Calculated properties

formula & symmetry & functional & result \\
\hline
NbMnRuGa & F-43m & r²SCAN & nearest neighbours (Mn–Ga) 2.68 Å; nearest neighbours (Nb–Mn) 2.68 Å; nearest neighbours (Nb–Ru) 2.68 Å \\
InCr₅Se₈ & Cm & r²SCAN & hole mass (at 16° from [10−1]) 0.72 m_e; hole mass (along b) 2.3 m_e; hole mass (at 24° from [101]) 5.9 m_e \\